V5SiC2 [I4/mcm], dilute limit of Pd doping / r2SCAN / dilute heat of solution of Pd: 1.13 eV / ΔH_sol(Pd) at saturation: 1.50 eV / change in supercell volume due to one Pd atom: 4.8 Å3